Simulation summary

r2SCAN+rVV10 predicts that Ge1 P3 Te4 Y8 in R-3m, no. 166 has a states at the Fermi level per eV per atom of its element (Y 4d) of 0.57, a states at the Fermi level per eV per atom of its element (Ge 4s) of 0.003, a states at the Fermi level per eV per atom of its element (Ge 4p) of 0.10, a states at the Fermi level per eV per atom of its element (P 3p) of 0.057, a states at the Fermi level per eV per atom of its element (Te 5s) of 0.003 and a states at the Fermi level per eV per atom of its element (Te 5p) of 0.079.